DFT results

* Mn2Pd6B [P4/mmm], (001) surface plane: r²SCAN E_surf 1.55 J m⁻²
* TiPt2Al4 [R-3m], +1.5% (11-20) biaxial strain: PBEsol+DMFT max. long-lived d moment (PM state) 0.600 μ_B, largest instantaneous d-shell magnetic moment 1.744 μ_B, mass enhancement factor 1.368
* MgZn5S6 [Pmm2]: GLLB-SC computed direct band gap 3.908 eV
* ordered GeTe0.75Se0.25 [R3m], at T = 300 K: r²SCAN+rVV10 lattice thermal conductivity κL in the a direction 2.5 W/mK, lattice thermal conductivity κl in the b direction 2.5 W/mK, κph ∥ c 2.0 W/mK
* La2ZrN3 [P-3m1]: HSE K0 171 GPa
* Bi2CuSnS5 [Cmc2_1], Sn-119 Moessbauer spectrometry: r²SCAN Sn isomer shift relative to CaSnO3 or SnO2 2.79 mm/s, QS(Sn) -0.27 mm/s, electric field gradient (EFG) Vzz at tin nuclei 3.22 ×10²¹ V/m², η of the EFG at Sn 0.36
* PtBr3 [R-3]: r²SCAN+rVV10 n-type DOS effective mass 3.5 mₑ, Nc at 300 K 1.6e+20 per cm³, energy of the next conduction band above the lowest one 0.10 eV, effective mass of a hole (m*h) 12 mₑ, valence band DOS mass 11 mₑ, effective density of states in the valence band at 300 K 9.2e+20 per cm³
* Ta3Ru2 [P4/mmm]: r²SCAN spectral position of the reflectivity minimum 600 nm, reflectance at the dip 50 %